a learned potential, harmonic, at constant volume, on a structure that the potential relaxed and DFT didn't predicts that AlSnTaO6 (space group P42nm) has a harmonic heat capacity at 298 K by a learned potential of 159.3 J/(mol K).

a learned potential, harmonic, at constant volume, on a structure that the potential relaxed and DFT didn't gives CdNa2GeO4 (space group No. 121) a harmonic heat capacity at 298 K by a learned potential of 156.8 J/(mol K).